DFT results

Compound	Space group	Case	Method	Result
Pd2La2Si	C2/c, monoclinic	-	r2SCAN	La 5d electron count per atom (filled states) 2.1; lanthanum 5d band centre (filled states only, Fermi level at zero) -2.54 eV; La 4f electron count per atom (filled states) 0.2; lanthanum 4f band centre (filled states only, Fermi level at zero) -2.12 eV; Pd 4d electron count per atom (filled states) 9.2; palladium 4d band centre (filled states only, Fermi level at zero) -3.64 eV
perovskite-type Rh3LuB	-	-	r²SCAN+rVV10	formation energy per atom -0.8 eV atom⁻¹
AlGaSe3	Cmc21, orthorhombic	under biaxial strain of +2.4% in the (010) plane	B1WC	calculated bandgap 2.3 eV
RbLuGeS3	P21/m	-	r²SCAN+rVV10	mean Bader charge on rubidium atoms 0.83 e; mean Bader charge on lutetium atoms 1.97 e; mean Bader charge on germanium atoms 0.75 e; mean Bader charge on sulfur atoms -1.18 e
GaTaO4	Cmmm	+3% uniaxial strain along [010]	r2SCAN	E_strain 6.657 meV per atom; uniaxial stress (+ tensile, − compressive) 6.342 GPa
Be2MgTe3	Cc, monoclinic	(010) surface, film 6.3 angstroms in thickness	PBEsol	surface EA 3.7 eV
InGa2N2As	P3m1	+3.6% biaxial strain in the (10-10) plane, other dimensions held	r2SCAN	lowest optical phonon frequency at Γ (imaginary shown as negative) 63.52 cm^-1
In2Ba2Si3O10S	Pca21, orthorhombic	-	r²SCAN+U ΔSCF, scaled to measurement	estimated energy of the first Ce³⁺ 4f–5d absorption band 3.78 eV